Simulation summary

1. tetragonal SrMgAgSn₂ in I4̄m2, #119: r²SCAN (remark: metallic, and in good metals electrons carry most of the heat) PBEsol Wiedemann-Franz electronic thermal conductivity κel at 300 K 52 W/m-K, Pugh's ratio B/G 1.85, longitudinal sound velocity 3.84 km s⁻¹, S-wave velocity VS 2.15 km s⁻¹, average acoustic velocity 2.39 km s⁻¹, TD 239 K, κ_min 0.51 W/m-K